First-principles data

r2SCAN meta-GGA predicts that a (101) slab of NbSr$_{2}$O$_{4}$ (space group No. 139) has a surface energy of 0.87 J/m2. r2SCAN meta-GGA predicts that CsCl-type RhY has a states at the Fermi level of 0.44 per eV per atom. DFT (PBEsol) gives TiNb$_{2}$Ba$_{3}$O$_{9}$ (space group No. 164) a volume of 13.2 Å³/atom. r2SCAN meta-GGA predicts that GaPd$_{2}$Y (space group No. 166) has a field gradient Vzz (Y) of -6.30 ×10²¹ V/m², a field gradient's asymmetry (Y) of 0.00, a field gradient Vzz (Pd) of 9.20 ×10²¹ V/m², a field gradient's asymmetry (Pd) of 0.00, a quadrupole coupling size (Pd) of 147 MHz and a highest NQR line (Pd) of 44.0 MHz. r2SCAN meta-GGA predicts that Zn$_{2}$AuAgCu (space group No. 63) has an interband ε2 (0.5 eV) of 115, an interband ε2 (0.75 eV) of 50, an interband ε2 (1 eV) of 33, an interband ε2 (1.25 eV) of 14, an interband ε2 (1.5 eV) of 8.2 and an interband ε2 (2 eV) of 6.7. r2SCAN+rVV10 predicts that the (001) surface of LaYSe3 (space group Pnma) (ending in Y over Se, from the bulk band edges) has a surface electron affinity of 3.97 eV. HSE06+SOC predicts that holes in ZrTiO4 (space group P1) has a Seebeck coefficient at 300 K (doping 1e+18 per cm³) of 646 μV/K, a Seebeck coefficient at 300 K (doping 1e+19 per cm³) of 448 μV/K, a Seebeck coefficient at 300 K (doping 1e+20 per cm³) of 254 μV/K and a Seebeck coefficient at 300 K (doping 1e+21 per cm³) of 91 μV/K. r2SCAN meta-GGA predicts that TiMoAs (space group P-62m) has a mean interband ε2 from 800 to 2500 nm of 27. r2SCAN+rVV10 predicts that Bi$_{2}$SnGa$_{2}$ (space group No. 12) has a density of 8.43 g/cm³, an energy above competing phases of 148 meV/atom, a cohesive energy of 2.78 eV/atom and a states at Fermi level of 0.45 per eV per atom. DFT (PBEsol) gives Cu$_{2}$LaO$_{4}$ (space group No. 88) a calculated band gap of 0.00 eV. DD-RSH-CAM gives H vacancy in C19H20O (space group Cmc21) (site 8b at 0.09 0.03 0.13) a transition level above valence band (+1/0) of 1.72 eV, a transition level below conduction band (+1/0) of 4.25 eV, a transition level above valence band (0/-1) of 4.53 eV and a transition level below conduction band (0/-1) of 1.44 eV. GW (G0W0@r2SCAN) predicts that Mg6Ge2Si (space group Immm) has a calculated band gap of 0.77 eV. r2SCAN meta-GGA gives Ni$_{9}$FeGe$_{2}$ (space group No. 123) a site moments (Fe) of 3.24 μB. r2SCAN meta-GGA predicts that Mg2YPd2 (space group I4/mmm) has a density of 5.785 g/cm³, a mean distance to the nearest neighbour of 2.758 Å, a lattice constant a of 4.037 Å, a lattice constant c of 12.34 Å and a mean distance from the Pd site to its first shell of neighbours of 2.641 Å. r2SCAN meta-GGA gives Mg2RhIrO8 (space group Cmmm) (at 300 K) a lattice thermal conductivity of 25 W/(m K), an isotopically pure lattice thermal conductivity of 25 W/(m K), a lattice thermal conductivity in 100 nm grains of 15 W/(m K), a lattice thermal diffusivity of 8.9 mm²/s, an isochoric heat capacity of 2.80 MJ/(m³ K) and a heat capacity weighted anharmonic linewidth percent of frequency of 1.1. r2SCAN meta-GGA predicts that GaTa$_{2}$C MAX phase (space group No. 194) has a mean linear thermal expansion (100 K) of 4.2 ppm/K, a mean linear thermal expansion (200 K) of 6.0 ppm/K, a mean linear thermal expansion (300 K) of 6.7 ppm/K, a mean linear thermal expansion (400 K) of 7.1 ppm/K, a mean linear thermal expansion (500 K) of 7.4 ppm/K and a mean linear thermal expansion (700 K) of 7.7 ppm/K. r2SCAN meta-GGA predicts that PdZrMg (space group No. 189) has a width of hyperbolic range of 0.00 eV and a mean interband ε2 from 800 to 2500 nm of 42. r2SCAN meta-GGA gives GaIn$_{2}$La$_{6}$ (space group No. 189) an electrons per atom (filled shells, In 5p) of 2.2, a band centre from the Fermi level (filled shells, In 5p) of -1.05 eV, an electrons per atom (filled shells, Ga 4s) of 1.2, a band centre from the Fermi level (filled shells, Ga 4s) of -5.71 eV, an electrons per atom (filled shells, Ga 4p) of 2.2 and a band centre from the Fermi level (filled shells, Ga 4p) of -1.16 eV. r2SCAN meta-GGA predicts that Pt$_{3}$NiY$_{2}$Ge$_{4}$ (space group No. 115) has an absorption of a small sphere in water (400 to 700 nm) of 21 μm²/μm³ and an absorption of a small sphere in water (700 to 1350 nm) of 6.5 μm²/μm³. r2SCAN meta-GGA predicts that CdIr$_{2}$Ba (space group No. 166) has a volume of 26.0 Å³/atom. r2SCAN meta-GGA gives TiCrFeGa (space group F-43m) an effective density of valence states at 300 K of 1.3e+19 per cm³, a distance to the next valence band of its spin of 0.00 eV and a distance to the valence top of the other spin of 0.83 eV. HSE06+SOC gives Ga$_{7}$Pt$_{3}$ (space group No. 229) a undoped Seebeck coefficient with scattering by density of states (300 K) of -9 μV/K, a undoped Seebeck coefficient with scattering by density of states (600 K) of -18 μV/K and a undoped Seebeck coefficient with scattering by density of states (900 K) of -25 μV/K. r2SCAN meta-GGA gives Ti$_{3}$B$_{4}$C (space group No. 166) a shear modulus of 247 GPa and a Young's modulus of 562 GPa. HSE06 hybrid DFT gives Ni substituting for Pt in Pt3In2 (space group P63/mmc) (1 in 24) a density of states within about 0.4 eV of the Fermi level of 0.161 states/eV per atom. r2SCAN+SOC gives GaSiAsS (space group No. 156) a valence spin splitting of 0.00 meV, a conduction spin splitting of 1 meV and a conduction spin splitting coefficient α of 0.07 eV Å. r2SCAN meta-GGA gives VNb$_{4}$Ta$_{5}$ (space group No. 123) a volume of 17.7 Å³/atom. r2SCAN with HSE06 band edges gives an oxygen self-interstitial in SrGeTeO$_{6}$ (space group No. 149) (in the growth that favours it most) a formation energy with Fermi level in mid gap of 2.95 eV. r2SCAN meta-GGA gives Y$_{3}$LuO$_{6}$ (space group No. 5) a volume of 14.7 Å³/atom. r2SCAN+rVV10 gives orthorhombic K$_{3}$SbS$_{4}$ a rms displacement along one axis at 0 K (K) of 0.070 Å, a rms displacement along one axis at 0 K (Sb) of 0.041 Å and a rms displacement along one axis at 0 K (S) of 0.062 Å. r2SCAN meta-GGA gives Tc$_{2}$ReN (space group No. 187) a quadrupole coupling size (Tc) of 15.4 MHz, a highest NQR line (Tc) of 2.56 MHz, a field gradient Vzz (N) of 0.85 ×10²¹ V/m², a field gradient's asymmetry (N) of 0.00, a quadrupole coupling size (N) of 0.419 MHz and a highest NQR line (N) of 0.315 MHz. r2SCAN+rVV10 with HSE06 band edges predicts that TiN(100) on BaHfN$_{2}$(001), lattice match 2 (remark: this method failed a lab check: a barrier's change between two metals on one substrate) has an electron barrier of 1.61 eV and a hole barrier of 0.537 eV. r2SCAN meta-GGA gives WBiO$_{4}$F (space group No. 12) a mean Bader basin volume (Bi) of 17.1 Å³, a mean Bader basin volume (W) of 12.0 Å³, a mean Bader basin volume (O) of 17.8 Å³ and a mean Bader basin volume (F) of 16.9 Å³.